1. YbZrAs2 in R-3m: r2SCAN E_above_hull 0.0 meV per atom, E<sub>coh</sub> per atom 4.87 eV/atom, electronic DOS g(E<sub>F</sub>) 0.38 per eV per atom, bare Sommerfeld coefficient 3.60 mJ/(mol K²), theoretical density 7.79 g/cm³, heat of formation with spin-orbit effects included -1.520 eV/atom
2. Ti<sub>3</sub>GaC<sub>2</sub> MAX phase: r2SCAN E_above_hull 0.0 meV per atom, E<sub>coh</sub> per atom 6.28 eV/atom, electronic DOS g(E<sub>F</sub>) 0.28 per eV per atom, bare Sommerfeld coefficient 3.96 mJ/(mol K²), theoretical density 5.26 g/cm³